MgCoRhAl [#216] | DFT-r2SCAN | reflectivity for light of wavelength 450 nm 54 % | reflectivity for light of wavelength 550 nm 67 % | reflectivity for light of wavelength 633 nm 64 % | reflectivity for light of wavelength 650 nm 63 %
LiSiSe₂ [#2] | DFT-r2SCAN | magnetization M 0.00 Bohr magnetons per atom